Simulation summary

compound	space group	functional	cell volume (hexagonal axes, 30 atoms) [Å³]
BaCeO3	R-3	r2SCAN	555.9